| Crystal | Space group | Method | Result |
|---|---|---|---|
| Ce1 F2 O6 P2 | P-3m1, no. 164 | DFT-HSE06 | theoretical monolayer bandgap E_g 3.24 eV |
| GeSe | R-3m | r2SCAN+rVV10 | theoretical monolayer bandgap E_g 2.63 eV; theoretical smallest direct gap of the isolated layer 2.84 eV |
| MgV2I6 | C2/m | DFT-HSE06 | theoretical monolayer bandgap E_g 3.92 eV |
| C8H8Cu2Mo4N4O13 | P-1, no. 2 | DFT-HSE06 | theoretical monolayer bandgap E_g 2.04 eV |
| titanium disulfide | P-3m1, no. 164 | r2SCAN+rVV10 | theoretical monolayer bandgap E_g 0.29 eV; theoretical smallest direct gap of the isolated layer 0.62 eV |
| P1 S2 Se2 Y1 | P-1, no. 2 | DFT-HSE06 | theoretical monolayer bandgap E_g 2.71 eV |
| GaAlS3 | Cmc21 | DFT-HSE06 | theoretical monolayer bandgap E_g 3.95 eV |
| Bi1 In1 S2 Se1 | P21/m, no. 11 | DFT-HSE06 | theoretical monolayer bandgap E_g 2.28 eV |